DFT results

crystal, space group, theory, result
Ca2ZnSb2, C2/m, r2SCAN+SOC, unit cell volume (Z = 4) 547.8 Å³
K2Np3SnS8, R3m, r2SCAN+rVV10, volume of the unit cell (hexagonal axes) 1285 Å³; number of formula units Z 3
CaAg2Se4, I41/a, DFT-PBEsol, unit-cell volume (28 atoms) 668.3 Å³
CrCl2, Pnnm, MS2, unit cell volume 142.3 Å³; number of formula units Z 2